{"compound": "Sr2CaSO4F4", "space_group": "Pmma, No. 51", "method": "HSE", "unit cell volume [Å³]": 335.3, "number of formula units Z": 2, "volume per atom [Å³]": 13.97}
{"compound": "C20H14ClNO4", "space_group": "P-1", "method": "r²SCAN+rVV10", "unit cell volume [Å³]": 789.6, "number of formula units Z": 2, "volume per atom [Å³]": 9.870}
{"compound": "VTaSi6C8", "space_group": "Pm, No. 6", "method": "GGA-PBEsol", "unit cell volume [Å³]": 175.3, "number of formula units Z": 1}
{"compound": "Bi2TcHf6", "space_group": "P-62m, No. 189", "method": "r²SCAN", "unit cell volume (9 atoms) [Å³]": 197.6}